PBEsol predicts that RuCoNi (C2/m, no. 12) has a cell volume V of 137.4 Å³ and a number of atoms in the cell of 12.
PET-OMAD-S (machine-learned potential) predicts that SrAg2S2 (I41/amd) has a cell volume V of 456.5 Å³ and a number of formula units Z of 4.
r2SCAN gives GeSi<sub>2</sub>O<sub>6</sub> (C2, no. 5) a cell volume V of 232.3 Å³, a number of formula units Z of 2 and a volume per atom of 12.91 Å³.
PBEsol+D3 predicts that InGaP2 (P3m1) has a cell volume V of 90.69 Å³ and a number of formula units Z of 1.
r2SCAN predicts that Ti<sub>2</sub>MoC<sub>2</sub>N (Imm2, no. 44) has a cell volume V (Z = 2) of 119.9 Å³.
LDA predicts that vanadium disulfide (R3m, no. 160) (remark: doubtful) has a cell volume V (hexagonal axes, Z = 3) of 140.1 Å³.
PBEsol predicts that B2 TiRu (Pm-3m, no. 221) has a cell volume V of 28.28 Å³ and a number of formula units Z of 1.
r2SCANh gives K<sub>3</sub>Bi<sub>2</sub>(BO<sub>3</sub>)<sub>3</sub> (P2<sub>1</sub>/c, no. 14) a cell volume V of 1066 Å³ and a number of atoms in the cell of 68.
r2SCAN-L predicts that PNO (I2<sub>1</sub>2<sub>1</sub>2<sub>1</sub>, no. 24) has a cell volume V (12 atoms) of 148.1 Å³.
r2SCAN predicts that InTi<sub>4</sub>N<sub>5</sub> (I4/m, no. 87) has a cell volume V of 203.4 Å³ and a number of formula units Z of 2.
SevenNet-l3i5 (machine-learned potential) predicts that SrAl<sub>2</sub>ZrO<sub>6</sub> (R32, no. 155) has a cell volume V (hexagonal axes, Z = 3) of 313.8 Å³.
PBE predicts that WCu (Pmma, no. 51) has a cell volume V of 56.53 Å³, a number of atoms in the cell of 4 and a volume per atom of 14.13 Å³.
rev-vdW-DF2 predicts that WMoO<sub>6</sub> (Pmn2<sub>1</sub>, no. 31) has a cell volume V of 203.8 Å³ and a number of formula units Z of 2.
PBEsol gives LuYAg<sub>6</sub> (R-3m, no. 166) a cell volume V (hexagonal axes) of 458.9 Å³ and a number of atoms in the cell of 24.
HSE03+SOC predicts that YBi3O4Se2 (Amm2) has a cell volume V of 365.1 Å³ and a number of formula units Z of 2.
MACE-MPA-0 (machine-learned potential) predicts that Y<sub>4</sub>Hf<sub>2</sub>As<sub>5</sub>P (Cm, no. 8) has a cell volume V of 538.9 Å³, a number of formula units Z of 2 and a volume per atom of 22.46 Å³.